With r2SCAN+rVV10, we obtain for tetragonal Th2SbN2 (No. 139) a magnetic moment of 0.00 μB per formula unit. Calculations on tetragonal Sc2AlSi2 (No. 139) with DFT-PBE yield a magnetic moment of 0.00 μB per formula unit.